{"formula": "Mg5BaSb4", "sg": "P-3m1, No. 164", "xc": "HSE06", "calculated lowest direct bandgap [eV]": 1.68}
{"formula": "InYN2", "sg": "Pna21, No. 33", "xc": "HSE06", "calculated lowest direct bandgap [eV]": 2.78, "calculated band-gap energy (incl. SOC) [eV]": 2.59, "ρ [g/cm3]": 5.80, "decomposition energy ΔEd (compound minus competing phases) [meV atom⁻¹]": 152}
{"formula": "ScMnRbS3", "sg": "Cmcm, No. 63", "xc": "HSE06", "calculated lowest direct bandgap [eV]": 2.82}
{"formula": "BiSr4SbO", "sg": "Cmcm, No. 63", "xc": "HSE06", "calculated lowest direct bandgap [eV]": 1.64, "calculated band-gap energy (incl. SOC) [eV]": 1.06, "calculated minimum direct band gap with spin-orbit coupling [eV]": 1.24}